CsMgO4P [Pnma] by hybrid DFT (HSE06) => theoretical minimum direct energy gap 6.29 eV, theoretical Eg^SOC 6.29 eV
BaTb2ZnO5 [Pnma] by hybrid DFT (HSE06) (remark: 4f levels left out) => theoretical minimum direct energy gap 4.63 eV
Sn4GeS6 [Cc] by hybrid DFT (HSE06) => theoretical minimum direct energy gap 1.91 eV, theoretical Eg^SOC 1.70 eV, theoretical direct band gap with SOC 1.87 eV
Ba4GdIr3O12 [C2/m] by hybrid DFT (HSE06) => theoretical minimum direct energy gap 0.99 eV
Cu(O2)F2 [C2/m] by hybrid DFT (HSE06) => theoretical minimum direct energy gap 3.83 eV
Sr2EuCu2NbO8 [I4/mcm] by hybrid DFT (HSE06) => theoretical minimum direct energy gap 2.65 eV
CaGdON [P4/mmm] by DFT (r2SCAN) => theoretical minimum direct energy gap 0.20 eV
Ba3O7V2 [I4/mmm] by hybrid DFT (HSE06) => theoretical minimum direct energy gap 1.82 eV
CrNO5Ta2 [Pmn2_1] by hybrid DFT (HSE06) => theoretical minimum direct energy gap 3.31 eV, theoretical Eg^SOC 3.20 eV
Ba(OH)Br·4H2O [P-1] by hybrid DFT (HSE06) => theoretical minimum direct energy gap 5.67 eV, theoretical Eg^SOC 5.59 eV
F4Te [C2/c] by hybrid DFT (HSE06) => theoretical minimum direct energy gap 5.53 eV, theoretical Eg^SOC 5.50 eV, theoretical direct band gap with SOC 5.50 eV
GdISe [Pmmn] by hybrid DFT (HSE06) => theoretical minimum direct energy gap 3.11 eV, theoretical Eg^SOC 2.89 eV
B2BeN4Si [I-4] by hybrid DFT (HSE06) => theoretical minimum direct energy gap 4.81 eV, mass density 3.43 g cm⁻³, energy above the convex hull of competing phases 126 meV/atom
Hf3O8Sr2 [C2/m] by hybrid DFT (HSE06) => theoretical minimum direct energy gap 6.15 eV, theoretical Eg^SOC 5.95 eV, mass density 7.05 g cm⁻³, energy above the convex hull of competing phases 46 meV/atom
C2H5FeN2O2S [P21/c] by hybrid DFT (HSE06) => theoretical minimum direct energy gap 3.41 eV
Cl3KNi [P6_3cm] by hybrid DFT (HSE06) => theoretical minimum direct energy gap 4.50 eV
As2Ca2Mn [Cmc2_1] by hybrid DFT (HSE06) => theoretical minimum direct energy gap 2.04 eV
AgAlSTe [Cc] by hybrid DFT (HSE06) => theoretical minimum direct energy gap 2.40 eV, mass density 4.75 g cm⁻³, energy above the convex hull of competing phases 41 meV/atom
Ga2GeSe4 [Cccm] by DFT (r2SCAN) => theoretical minimum direct energy gap 1.81 eV
Ca2K3PaSe6 [C2/m] by r²SCAN+rVV10 => theoretical minimum direct energy gap 2.08 eV, theoretical Eg^SOC 1.91 eV
FeNaO2 [R32] by hybrid DFT (HSE06) => theoretical minimum direct energy gap 4.10 eV
ZrTcO4 [I41md] by hybrid DFT (HSE06) => theoretical minimum direct energy gap 2.31 eV
CuK3O2 [P4_12_12] by hybrid DFT (HSE06) => theoretical minimum direct energy gap 3.26 eV, theoretical Eg^SOC 3.24 eV
Fr2Rb2OAt2 [I4/mmm] by hybrid DFT (HSE06) => theoretical minimum direct energy gap 1.78 eV, theoretical Eg^SOC 1.76 eV, theoretical direct band gap with SOC 1.76 eV